formula, symmetry, system, functional, formation energy at the VBM for charge state +1 [eV], formation energy at the VBM for charge state 0 [eV], formation energy at the VBM for charge state -1 [eV]
magnesium zinc phosphide Mg2ZnP2, "P3m1, no. 156", "aluminum atom occupying a magnesium lattice site, 1a (0, 0, 0), allowed μ_i giving the lowest defect ΔH_f", r2SCAN with HSE06 band edges, -0.66, 0.99, 3.10